{"formula": "Ra2AcTaO6", "sg": "C2/m, #12", "xc": "PBEsol, harmonic", "ratio of upper to lower edge frequency of the lowest phonon band gap (PBEsol, 1 if no gap)": 1.14, "ZPE (PBEsol) [meV/atom]": 45.3, "PBEsol vibrational entropy S_vib at 298 K [J/(mol K)]": 311}
{"formula": "SrAu2Si2", "sg": "I4/mmm, #139", "case": "element: Au", "xc": "PBEsol, harmonic", "ratio of upper to lower edge frequency of the lowest phonon band gap (PBEsol, 1 if no gap)": 1.25, "ZPE (PBEsol) [meV/atom]": 29.2, "PBEsol vibrational entropy S_vib at 298 K [J/(mol K)]": 191.0, "PBEsol gold phonon band center [cm-1]": 70, "PBEsol average force constant of gold [N/m]": 74, "PBEsol rms displacement of Au along one axis at 0 K [angstrom]": 0.0372}